Computed values

formula & symmetry & theory & lattice vibrational entropy at 50 K [J/(mol K)] & lattice vibrational entropy at 100 K [J/(mol K)] & lattice vibrational entropy at 200 K [J/(mol K)] & lattice vibrational entropy at 298 K [J/(mol K)] & lattice vibrational entropy at 600 K [J/(mol K)] & lattice vibrational entropy at 1000 K [J/(mol K)] \\
\hline
La2Mo2O7 & I41/a & r²SCAN+U & 16 & 59 & 154 & 234 & 404 & 539 \\
α-LaS2 & P21/c & r²SCAN & 9.0 & 30.6 & 68.4 & 95.1 & 145.2 & 183.0 \\